## hexagonal Gd2O3
DFT (PBEsol) results
unit cell volume (5 atoms): 69.37 Å³

## W2GaC (No. 194)
MACE-MPA-0 (machine-learned potential) results
unit cell volume (Z = 2): 104.5 Å³
volume per atom: 13.06 Å³

## Ni3CuAl2 (P4/mmm)
DFT (LDA) results
unit cell volume: 66.45 Å³
number of formula units Z: 1

## TaPt (No. 51)
hybrid DFT (HSE06) results
unit cell volume: 64.39 Å³
number of formula units Z: 2
volume per atom: 16.10 Å³

## Ba2CoPtO6 (C2/m)
r2SCAN+U results
unit cell volume: 289.4 Å³
number of formula units Z: 2
volume per atom: 14.47 Å³

## Cu2ZnO4 (Pbcm)
DFT (r2SCAN) results
unit cell volume (Z = 4): 272.2 Å³

## MgY3GaSi (I4/mmm)
DFT (PBEsol) results
unit cell volume: 549.4 Å³
number of atoms in the cell: 24
volume per atom: 22.89 Å³

## B2AsSb (R3m)
DFT (LDA) results
unit cell volume (hexagonal axes): 188.4 Å³
number of formula units Z: 3
volume per atom: 15.70 Å³

## InGaO3 (No. 161)
DFT (r2SCAN) results
unit cell volume (hexagonal axes, 30 atoms): 329.7 Å³
volume per atom: 10.99 Å³

## La3Zn2Ga (No. 123)
hybrid DFT (HSE06) results
unit cell volume: 162.1 Å³
number of atoms in the cell: 6

## Ti2W2Pt2C3 (No. 164)
DFT (r2SCAN) results
unit cell volume (9 atoms): 108.6 Å³

## rock-salt CaTe
DFT (PBEsol) results
unit cell volume (Z = 4): 249.9 Å³

## rock-salt ZrN (No. 225)
DFT (r2SCAN) results
unit cell volume: 96.53 Å³
number of atoms in the cell: 8
volume per atom: 12.07 Å³

## La2CuSiSe (No. 194)
DFT (r2SCAN) results
unit cell volume: 243.2 Å³
number of atoms in the cell: 10

## rock-salt CsCl (Fm-3m)
PBE+SOC results
unit cell volume (8 atoms): 352.1 Å³
volume per atom: 44.01 Å³

## HgZn2S2Se (No. 44)
DFT (r2SCAN) results
unit cell volume: 270.9 Å³
number of atoms in the cell: 12

## Ge2Au2Te5 (No. 164)
PET-OMat-S (machine-learned potential) results
unit cell volume: 234.8 Å³
number of atoms in the cell: 9
volume per atom: 26.08 Å³

## CoPd3 (No. 65)
PET-OMat-S (machine-learned potential) results
unit cell volume (8 atoms): 115.2 Å³
volume per atom: 14.40 Å³

## TiRhP (No. 216)
PET-OMAD-S (machine-learned potential) results
unit cell volume (12 atoms): 184.5 Å³

## CaAlNbIr2 (No. 119)
r2SCAN-L results
unit cell volume (Z = 2): 194.0 Å³

## SiGe (R3)
Tersoff (force field) results
unit cell volume (hexagonal axes): 765.7 Å³
number of formula units Z: 18

## ordered Sr2.5Ca0.5SiO5 (No. 15)
hybrid DFT (HSE06) results
unit cell volume: 1043 Å³
number of atoms in the cell: 72
volume per atom: 14.48 Å³

## BaMg2Ag2Sn2 (No. 166)
DFT (r2SCAN) results
unit cell volume (hexagonal axes): 539.1 Å³
number of formula units Z: 3
volume per atom: 25.67 Å³

## LiCa5V3O9 (No. 12)
hybrid DFT (HSE06) results
unit cell volume: 853.9 Å³
number of formula units Z: 4

## MoCu2 (I4/mmm)
MS2 results
unit cell volume (6 atoms): 75.84 Å³

## MoO3 (No. 2)
r2SCANh results
unit cell volume: 857.6 Å³
number of atoms in the cell: 64

## AuGaTe2 (No. 122)
BLYP+D4 results
unit cell volume (16 atoms): 484.5 Å³

## MoCoNiCu (No. 119)
DFT (PBEsol) results
unit cell volume: 92.96 Å³
number of formula units Z: 2

## SrCdGeSe4 (Ama2)
DFT (PBEsol) results
unit cell volume (Z = 4): 764.6 Å³

## Fr2CsI3Cl6 (C2/m)
hybrid DFT (HSE06) results
unit cell volume: 927.5 Å³
number of atoms in the cell: 24

## hexagonal close-packed Eu
DFT (r2SCAN) results
unit cell volume (2 atoms): 85.38 Å³

## K2AgSb (Cmcm)
GAM results
unit cell volume: 596.4 Å³
number of atoms in the cell: 16